When a P_S center in zinc-blende BeS is calculated with r2SCAN with HSE06 band edges, the number of unpaired electrons in the +1 charge state is 0.00, the number of unpaired electrons in the 0 charge state is 1 and the number of unpaired electrons in the -1 charge state is 0.00.

When Ge5F12 [P21/c] is calculated with DFT (r2SCAN), the effective electron mass at 3° to the ab-plane normal is 1.8 mₑ, the me*[010] is 1.8 mₑ and the electron effective mass in a direction tilted 3 degrees from the a axis is 4.5 mₑ.

We ran DFT (r2SCAN) on Y2ScRhGa3Sn2 [Amm2] and found that its ħω_p is 2.96 eV, its square root of the mean-square Fermi velocity is 4.37 ×10⁵ m/s, its electrical resistivity times electron MFP is 26.3 ×10⁻¹⁶ Ω m², its minimum plasma frequency is 2.85 eV, its highest plasma frequency ωp in any direction is 3.09 eV and its resistivity–mean free path product along the best axis is 22.2 ×10⁻¹⁶ Ω m².

We ran DFT (r2SCAN) on Ti2SnO6 [P-31m] and found that its main component Vzz of the EFG tensor at O is 6.87 ×10²¹ V/m², its asymmetry parameter η of the O EFG tensor is 0.44, its modulus of the oxygen nuclear quadrupole coupling e²Qq/h is 4.25 MHz and its highest nuclear quadrupole resonance frequency of oxygen is 1.23 MHz.

When Sr4AgAu [P4/mmm] is calculated with DFT (r2SCAN), the main component Vzz of the EFG tensor at Sr is -0.98 ×10²¹ V/m², the asymmetry parameter η of the Sr EFG tensor is 0.50, the modulus of the strontium nuclear quadrupole coupling e²Qq/h is 7.21 MHz and the highest nuclear quadrupole resonance frequency of strontium is 1.18 MHz.

We ran r2SCAN+rVV10 on RbK2ZnCl5 [I4/mcm] and found that its chlorine 3p occupation number per atom is 5.7 and its VBM-referenced center of mass of the occupied Cl 3p partial DOS is -1.48 eV.

When BiMn2O2(PO4) [Pnma] is calculated with r2SCAN+U, the percent change in lattice parameter a per 1% change in volume is 0.63, the per cent change in b-axis length for a unit-cell volume change of 1 per cent is 0.19 and the axial strain εc (%) at a volume strain of 1% is 0.19.

When Ag2MnAuCl8 [P-1] is calculated with r2SCAN+U, the DOS effective mass md* of the conduction band is 1.2 mₑ, the NC (300 K) is 3.1e+19 per cm³, the splitting between the lowest CB and the next like-spin CB is 0.29 eV, the energy of the opposite-spin conduction band minimum above the CBM is 0.32 eV, the effective mass of holes is 2.2 mₑ and the DOS effective mass m*_DOS (holes) is 3.1 mₑ.

When K2NaInAs2 [Ibam] is calculated with hybrid DFT (HSE06), the calculated band gap is 1.32 eV.

When stannite-type Cu2HgGeS4 (+1% biaxial strain in the (110) plane) is calculated with PET-OMAD-S (machine-learned potential), the softest optical mode frequency at q = 0 (negative if unstable) is 43.57 cm^-1.

When Al3N2As [Cm] is calculated with hybrid DFT (HSE06), the calculated band gap is 0.00 eV.

We ran r2SCAN+U+rVV10 on TlBiMnCl6 [P-31c] and found that its DOS effective mass md* of the conduction band is 1.7 mₑ, its NC (300 K) is 5.4e+19 per cm³, its splitting between the lowest CB and the next like-spin CB is 0.00 eV, its effective mass of holes is 2.5 mₑ, its DOS effective mass m*_DOS (holes) is 4.6 mₑ and its VB effective density of states at room temperature is 2.5e+20 per cm³.